CoPt₃ in Cmmm | r²SCAN | nearest-neighbour Co–Pt distance: 2.73 Å | dNN(Pt–Pt): 2.73 Å
MgMn5Br12 in C2/m | r2SCAN+U+rVV10 | nearest-neighbour Mg–Br distance: 2.68 Å | nearest-neighbour Mn–Br distance: 2.69 Å
Ca3YS4 in Cmmm | r²SCAN | nearest-neighbour Y–S distance: 2.78 Å | nearest-neighbour Ca–S distance: 2.82 Å
Ca₃Ni₆Pd₂Pt in R3̄m | r²SCAN | dNN(Ni–Ni): 2.50 Å | nearest-neighbour Ni–Pd distance: 2.54 Å | nearest-neighbour Ni–Pt distance: 2.59 Å | nearest-neighbour Ca–Ni distance: 2.90 Å | nearest-neighbour Ca–Pd distance: 2.90 Å
ScMn₂Sn₂ in I4/mmm | r²SCAN | nearest-neighbour Mn–Sn distance: 2.70 Å | nearest-neighbour Sc–Sn distance: 3.24 Å
KPa2S3 in P63/mmc | r²SCAN | nearest-neighbour Pa–S distance: 2.71 Å | nearest-neighbour K–S distance: 3.18 Å
C₁₂H₁₂NaO₁₂Tb in C222₁ | r2SCAN+rVV10 | nearest-neighbour H–O distance: 0.97 Å | nearest-neighbour H–C distance: 1.08 Å | nearest-neighbour C–O distance: 1.25 Å | dNN(C–C): 1.38 Å | nearest-neighbour Tb–O distance: 2.29 Å | nearest-neighbour Na–O distance: 2.31 Å
AsP₂O₇ in P1 | r²SCAN | nearest-neighbour P–O distance: 1.46 Å | nearest-neighbour As–O distance: 1.78 Å